| crystal | space group | functional | result |
|---|---|---|---|
| ZnMnTe2 | No. 115 | r2SCAN+rVV10 | n(Zn 3d) per atom summed over filled states 10; normalized first moment of the occupied Zn 3d projected density of states about the VBM -6.64 eV; n(Mn 3d) per atom summed over filled states 5.4; normalized first moment of the occupied Mn 3d projected density of states about the VBM -2.73 eV; n(Te 5s) per atom summed over filled states 1.8; normalized first moment of the occupied Te 5s projected density of states about the VBM -10.77 eV |
| BaHf(AsO4)2 | P-3 | DFT (r2SCAN) | n(Ba 5p) per atom summed over filled states 6.0; normalized first moment of the occupied Ba 5p projected density of states about the VBM -10.35 eV; n(Hf 5d) per atom summed over filled states 1.7; normalized first moment of the occupied Hf 5d projected density of states about the VBM -3.61 eV; n(As 4s) per atom summed over filled states 0.5; normalized first moment of the occupied As 4s projected density of states about the VBM -8.17 eV |
| Er6MnBi2 | No. 189 | r2SCAN+rVV10 | n(Er 5d) per atom summed over filled states 2.1; mean energy of the filled erbium 5d states measured from the Fermi level -1.84 eV; n(Mn 3d) per atom summed over filled states 5.5; mean energy of the filled manganese 3d states measured from the Fermi level -2.99 eV; n(Bi 6s) per atom summed over filled states 1.6; mean energy of the filled bismuth 6s states measured from the Fermi level -11.67 eV |
| skutterudite Sn3Ir2Te3 | - | r2SCAN+rVV10 | n(Sn 5s) per atom summed over filled states 1.5; normalized first moment of the occupied Sn 5s projected density of states about the VBM -7.34 eV; n(Sn 5p) per atom summed over filled states 2.4; normalized first moment of the occupied Sn 5p projected density of states about the VBM -3.42 eV; n(Ir 5d) per atom summed over filled states 8.1; normalized first moment of the occupied Ir 5d projected density of states about the VBM -3.02 eV |
| La4ZrZn5 | P4/mmm | DFT (r2SCAN) | n(La 5d) per atom summed over filled states 2.7; mean energy of the filled lanthanum 5d states measured from the Fermi level -1.61 eV; n(La 4f) per atom summed over filled states 0.2; mean energy of the filled lanthanum 4f states measured from the Fermi level -1.00 eV; n(Zr 4d) per atom summed over filled states 3.4; mean energy of the filled zirconium 4d states measured from the Fermi level -1.55 eV |
| KCdRuCl6 | No. 149 | r2SCAN+rVV10 | n(Cl 3p) per atom summed over filled states 5.5; normalized first moment of the occupied Cl 3p projected density of states about the VBM -3.21 eV |
| TiVMoMn | No. 216 | DFT (r2SCAN) | n(Ti 3d) per atom summed over filled states 2.9; mean energy of the filled titanium 3d states measured from the Fermi level -1.72 eV; n(V 3d) per atom summed over filled states 3.9; mean energy of the filled vanadium 3d states measured from the Fermi level -1.70 eV; n(Mo 4d) per atom summed over filled states 5.6; mean energy of the filled molybdenum 4d states measured from the Fermi level -1.92 eV |
| ScCrPoO6 | No. 163 | DFT (r2SCAN) | n(Sc 3d) per atom summed over filled states 1.1; normalized first moment of the occupied Sc 3d projected density of states about the VBM -3.87 eV; n(Cr 3d) per atom summed over filled states 4.0; normalized first moment of the occupied Cr 3d projected density of states about the VBM -2.65 eV; n(Po 6p) per atom summed over filled states 1.4; normalized first moment of the occupied Po 6p projected density of states about the VBM -5.91 eV |
| AgPdIrF6 | No. 102 | DFT (r2SCAN) | n(Ag 4d) per atom summed over filled states 9.9; normalized first moment of the occupied Ag 4d projected density of states about the VBM -1.36 eV; n(Pd 4d) per atom summed over filled states 8.4; normalized first moment of the occupied Pd 4d projected density of states about the VBM -2.53 eV; n(Ir 5d) per atom summed over filled states 6.9; normalized first moment of the occupied Ir 5d projected density of states about the VBM -2.06 eV |
| C17H11BrN2 | No. 2 | r2SCAN+rVV10 | n(C 2p) per atom summed over filled states 2.7; normalized first moment of the occupied C 2p projected density of states about the VBM -5.26 eV; n(H 1s) per atom summed over filled states 0.7; normalized first moment of the occupied H 1s projected density of states about the VBM -6.49 eV; n(N 2p) per atom summed over filled states 3.4; normalized first moment of the occupied N 2p projected density of states about the VBM -5.00 eV |
| La3Zn4Ge4 | No. 12 | DFT (r2SCAN) | n(Ge 4s) per atom summed over filled states 1.5; mean energy of the filled germanium 4s states measured from the Fermi level -8.80 eV; n(Ge 4p) per atom summed over filled states 3.3; mean energy of the filled germanium 4p states measured from the Fermi level -2.73 eV |
| La2YSbO7 | No. 74 | DFT (r2SCAN) | n(La 5d) per atom summed over filled states 1.1; normalized first moment of the occupied La 5d projected density of states about the VBM -2.27 eV; n(La 4f) per atom summed over filled states 0.2; normalized first moment of the occupied La 4f projected density of states about the VBM -1.32 eV; n(Y 4d) per atom summed over filled states 1.2; normalized first moment of the occupied Y 4d projected density of states about the VBM -2.17 eV |
| ordered Sr0.5Ca0.5Ni | No. 38 | DFT (r2SCAN) | n(Ni 3d) per atom summed over filled states 9.1; mean energy of the filled nickel 3d states measured from the Fermi level -1.60 eV |
| HfRh2Pd | No. 123 | DFT (r2SCAN) | n(Hf 5d) per atom summed over filled states 2.8; mean energy of the filled hafnium 5d states measured from the Fermi level -2.95 eV; n(Rh 4d) per atom summed over filled states 8.3; mean energy of the filled rhodium 4d states measured from the Fermi level -2.50 eV; n(Pd 4d) per atom summed over filled states 9.1; mean energy of the filled palladium 4d states measured from the Fermi level -3.55 eV |
| Sc6Pd5Sn | No. 65 | DFT (r2SCAN) | n(Sn 5p) per atom summed over filled states 3.4; mean energy of the filled tin 5p states measured from the Fermi level -2.92 eV |
| Tl3SeF | No. 11 | r2SCAN+rVV10 | n(Tl 6s) per atom summed over filled states 1.7; normalized first moment of the occupied Tl 6s projected density of states about the VBM -4.94 eV; n(Tl 6p) per atom summed over filled states 0.9; normalized first moment of the occupied Tl 6p projected density of states about the VBM -3.53 eV; n(Se 4p) per atom summed over filled states 4.5; normalized first moment of the occupied Se 4p projected density of states about the VBM -2.10 eV |
| AlNSBr3 | No. 14 | r2SCAN+rVV10 | n(Br 4p) per atom summed over filled states 5.4; normalized first moment of the occupied Br 4p projected density of states about the VBM -1.42 eV |
| C13H15Cl2NO | No. 4 | r2SCAN+rVV10 | n(C 2p) per atom summed over filled states 2.8; normalized first moment of the occupied C 2p projected density of states about the VBM -4.43 eV; n(H 1s) per atom summed over filled states 0.7; normalized first moment of the occupied H 1s projected density of states about the VBM -5.28 eV; n(O 2p) per atom summed over filled states 4.7; normalized first moment of the occupied O 2p projected density of states about the VBM -2.85 eV |
| LaNiSi2 | No. 65 | DFT (r2SCAN) | n(Si 3p) per atom summed over filled states 2.9; mean energy of the filled silicon 3p states measured from the Fermi level -3.42 eV |
| ScNi2Ge | No. 63 | DFT (r2SCAN) | n(Sc 3d) per atom summed over filled states 1.9; mean energy of the filled scandium 3d states measured from the Fermi level -2.16 eV; n(Ni 3d) per atom summed over filled states 8.9; mean energy of the filled nickel 3d states measured from the Fermi level -2.02 eV; n(Ge 4s) per atom summed over filled states 1.5; mean energy of the filled germanium 4s states measured from the Fermi level -9.53 eV |
| NiPd3As8 | No. 148 | DFT (r2SCAN) | n(Ni 3d) per atom summed over filled states 8.7; mean energy of the filled nickel 3d states measured from the Fermi level -2.62 eV; n(Pd 4d) per atom summed over filled states 8.9; mean energy of the filled palladium 4d states measured from the Fermi level -4.04 eV; n(As 4s) per atom summed over filled states 1.7; mean energy of the filled arsenic 4s states measured from the Fermi level -10.95 eV |
| BaAg2GeSe2S2 | No. 5 | r2SCAN+rVV10 | n(Ag 4d) per atom summed over filled states 9.8; normalized first moment of the occupied Ag 4d projected density of states about the VBM -4.29 eV; n(Ba 5p) per atom summed over filled states 6.0; normalized first moment of the occupied Ba 5p projected density of states about the VBM -13.59 eV; n(Ge 4s) per atom summed over filled states 1.2; normalized first moment of the occupied Ge 4s projected density of states about the VBM -11.06 eV |
| NiGeF6 | No. 148 | r2SCAN+U | n(Ni 3d) per atom summed over filled states 8.1; normalized first moment of the occupied Ni 3d projected density of states about the VBM -1.35 eV; n(Ge 4s) per atom summed over filled states 0.5; normalized first moment of the occupied Ge 4s projected density of states about the VBM -7.88 eV; n(Ge 4p) per atom summed over filled states 0.7; normalized first moment of the occupied Ge 4p projected density of states about the VBM -4.96 eV |
| Sr2Cu3AgSn4 | No. 115 | DFT (r2SCAN) | n(Sn 5p) per atom summed over filled states 3.3; mean energy of the filled tin 5p states measured from the Fermi level -2.55 eV |
| Sc3BiSb2 | No. 15 | r2SCAN+rVV10 | n(Sb 5s) per atom summed over filled states 1.6; mean energy of the filled antimony 5s states measured from the Fermi level -9.44 eV; n(Sb 5p) per atom summed over filled states 4.0; mean energy of the filled antimony 5p states measured from the Fermi level -2.60 eV |
| BaCu2(AsO4)2 | P21/c | DFT (r2SCAN) | n(Ba 5p) per atom summed over filled states 5.9; normalized first moment of the occupied Ba 5p projected density of states about the VBM -11.05 eV; n(Cu 3d) per atom summed over filled states 9.2; normalized first moment of the occupied Cu 3d projected density of states about the VBM -1.81 eV; n(As 4s) per atom summed over filled states 0.5; normalized first moment of the occupied As 4s projected density of states about the VBM -9.14 eV |
| Mg2Ru5B4 | No. 55 | DFT (r2SCAN) | n(Ru 4d) per atom summed over filled states 7.4; mean energy of the filled ruthenium 4d states measured from the Fermi level -2.79 eV; n(B 2p) per atom summed over filled states 2.5; mean energy of the filled boron 2p states measured from the Fermi level -4.27 eV |
| Sr2PdCmO6 | No. 14 | DFT (r2SCAN) | n(O 2p) per atom summed over filled states 4.9; mean energy of the filled oxygen 2p states measured from the Fermi level -2.68 eV |
| MnCu5 | Cmmm | DFT (r2SCAN) | n(Mn 3d) per atom summed over filled states 5.6; mean energy of the filled manganese 3d states measured from the Fermi level -3.38 eV; n(Cu 3d) per atom summed over filled states 9.8; mean energy of the filled copper 3d states measured from the Fermi level -3.19 eV |
| Sc5Ge3 | No. 193 | DFT (r2SCAN) | n(Sc 3d) per atom summed over filled states 1.8; mean energy of the filled scandium 3d states measured from the Fermi level -1.70 eV; n(Ge 4s) per atom summed over filled states 1.4; mean energy of the filled germanium 4s states measured from the Fermi level -8.69 eV; n(Ge 4p) per atom summed over filled states 3.4; mean energy of the filled germanium 4p states measured from the Fermi level -2.50 eV |
| lithium metatantalate (LiTaO3) | No. 2 | DFT (r2SCAN) | n(Ta 5d) per atom summed over filled states 2.3; normalized first moment of the occupied Ta 5d projected density of states about the VBM -3.48 eV; n(O 2p) per atom summed over filled states 5.0; normalized first moment of the occupied O 2p projected density of states about the VBM -2.01 eV |
| Rb2B10O14(OH)4·H2O | No. 2 | DFT (r2SCAN) | n(O 2p) per atom summed over filled states 4.9; normalized first moment of the occupied O 2p projected density of states about the VBM -2.83 eV |